First-principles data

Ag₂BeGeS₄ in I4̄, #82; r²SCAN (remark: signs depend on the cell's orientation); SHG tensor component d14 21.1 pm/V; SHG tensor component d31 18.9 pm/V
TlBi₄F₁₃ in I4̄, #82; r²SCAN; r2SCAN band gap before spin-orbit correction 4.90 eV
Sr₆YAl(BO₃)₆ in R3̄, #148, substitutional magnesium on the aluminum site; r²SCAN with HSE06 band edges (remark: further charges may be stable); luminescence band width at 300 K for capture of an electron by the defect with charge 0 0.80 eV
Ba₂NbN₃(010) in C2/c, #15, terminated by 2 Ba, with 2 N, 2 Ba and 2 N beneath, from the bulk band edges; r²SCAN; valence band maximum below the vacuum level 2.3 eV
Ba3SrMg8 in R3m; r²SCAN; absorption cross section per unit volume of a small sphere in water from 400 to 700 nm 31 μm²/μm³; absorption cross section per unit volume of a small sphere in water from 700 to 1350 nm 4.6 μm²/μm³
Rh₄IrZn₅ in P4/mmm, #123; r²SCAN; average volume per atom 13 A^3/atom
GaRhSe3 in Pnma; r²SCAN+rVV10; electron effective mass m* 0.97 m_e
PdCrO₄(110) in I4₁md, #109, thickness t = 6.7 Å; HSE06 (remark: doubtful: it includes the strain energy of another functional's geometry); γ_surf 1.0 J m-2
SrIn₃(101̄0) in P6₃/mmc, #194, Sr-terminated, with In beneath; r²SCAN; γ_surf 0.5 J m-2
Fe₄PtPd in F4̄3m, #216, parallel (FM) spin order; PBEsol; lattice parameter along the a axis 6.653 Å; ρ 11.84 g/cm^3; ⟨dNN⟩ 2.485 Å
NaNbSeS in P6₃mc, #186, at T = 600 K; r²SCAN; median heat-carrier speed in the most thermally conductive direction 2.3 km/s; median phonon lifetime (heat-carrying modes, κ_max direction) 5.2 ps
BaZn2O3 in Immm; PBEsol; net magnetic moment μ 0.0 μB per atom
Ba₃Pd₄Sn₂ in C2/m, #12; r²SCAN; electron occupation of the 5p subshell per barium atom 6.0; normalized first moment of the occupied Ba 5p projected density of states about EF -13.90 eV; electron occupation of the 4d subshell per palladium atom 9.5; normalized first moment of the occupied Pd 4d projected density of states about EF -2.77 eV; electron occupation of the 5s subshell per tin atom 1.6; normalized first moment of the occupied Sn 5s projected density of states about EF -7.40 eV
BaAg4Cd in P-6m2, (20-21) surface; r²SCAN; γ_surf 0.7 J m-2
Ca₂Cu in I4/mmm, #139; LDA; ⟨vF⟩ 4.289 10⁵ m/s
Sn₃S₅Se in P31m, #157, freestanding sheet, layer number N = 1; LDA; energy of cleavage 0.2 J m-2